Calculated properties

We ran DFT-r2SCAN on PaCmO4 (R-3m) and found that its net moment is 0.00 μB per formula unit.